We ran r²SCAN on perovskite barium zirconium sulfide and found that its unit cell volume is 503.2 Å³, its number of formula units Z is 4 and its volume per atom is 25.16 Å³.
We ran optB86b-vdW on TaAgCu4 (space group F-43m) and found that its unit cell volume (Z = 4) is 319.4 Å³.
We ran r2SCAN+rVV10 on LaCr3As3 (space group C2/c) and found that its unit cell volume (Z = 16) is 2127 Å³.
When Mn4SbAs3 (space group P-6m2) is calculated with GGA-PBE, the unit cell volume (8 atoms) is 136.5 Å³.
When Mg3Pb3Se5Te (space group P3m1) is calculated with PET-OMAD-S (machine-learned potential), the unit cell volume is 389.2 Å³ and the number of atoms in the cell is 12.
We ran SevenNet-0 (machine-learned potential) on AuAg2Sb (space group P3m1) (remark: doubtful: it relaxed to a cell whose proportions differ from the given one's by over 8%) and found that its unit cell volume (4 atoms) is 83.08 Å³.
We ran PET-MAD-S 1.6 (machine-learned potential) on HfZrTiN3 (space group Imm2) and found that its unit cell volume (12 atoms) is 134.2 Å³ and its volume per atom is 11.18 Å³.
When YLaSi2 (space group Pmc21) is calculated with SOGGA, the unit cell volume is 182.4 Å³ and the number of formula units Z is 2.
When RuWO6 (space group C2/m) is calculated with r2SCAN+rVV10, the unit cell volume (Z = 4) is 561.9 Å³.
When Nb3SnH (space group Ama2) is calculated with r²SCAN, the unit cell volume (Z = 4) is 308.8 Å³.
When ZrTiSi4 (space group F222) is calculated with GGA-PBEsol, the unit cell volume (24 atoms) is 361.6 Å³.
We ran PET-OMAD-S (machine-learned potential) on Sr2Ag2PBi (space group P3m1) and found that its unit cell volume (Z = 1) is 155.5 Å³ and its volume per atom is 25.91 Å³.
When Ti2Ag2Cu2InAl (space group P-4m2) is calculated with GGA-PBEsol, the unit cell volume is 123.6 Å³ and the number of atoms in the cell is 8.
We ran OFR2 on VRuAgAu (space group Pmmm) (remark: doubtful) and found that its unit cell volume is 60.17 Å³ and its number of atoms in the cell is 4.
We ran HSE on BaAu2Si2 (space group Fmmm) and found that its unit cell volume is 423.5 Å³ and its number of atoms in the cell is 20.
We ran r2SCAN+rVV10 on BaHgSe2 (space group Pnnm) and found that its unit cell volume (8 atoms) is 282.8 Å³.